1. Sc2GeTe4 [C2/m], temperature: 300: HSE lattice thermal conductivity in its best direction at 300 K by the Boltzmann equation in HSE06 1.45 W/(m K), mean lattice thermal conductivity with one isotope of each element at 300 K by the Boltzmann equation in HSE06 1.08 W/(m K), share of the heat-carrying phonons' scattering that is by four-phonon collisions at 300 K by the Boltzmann equation in HSE06 17.7 %, free path beyond which half of the heat is carried at 300 K by the Boltzmann equation in HSE06 11.6 nm, lattice thermal conductivity along a at 300 K by the Boltzmann equation in HSE06 0.77 W/(m K), lattice thermal conductivity along b at 300 K by the Boltzmann equation in HSE06 1.45 W/(m K)
2. CaHgO2 (calcium mercury oxide) [R-3m]: HSE lattice thermal conductivity in its best direction at 300 K by the Boltzmann equation in HSE06 18.42 W/(m K)